crystal  space group  system  method  lowest optical phonon frequency at Γ (imaginary shown as negative) [1/cm]
dreyerite (BVO)  -  +0.8% uniaxial strain along [100]  HSE06  35.13
cadmium sulphide  P63mc, No. 186  -  MACE-MPA-0 (machine-learned potential)  18.48